{"compound": "V2Ru2CoPt3", "space_group": "Fmmm", "method": "r2SCAN meta-GGA", "remark": "doubtful: the cell and its end members may not have kept one structure", "alloy formation enthalpy from the P4/mmm parent compounds VRuPt2 and VRuCo2 [meV/atom]": 14.00}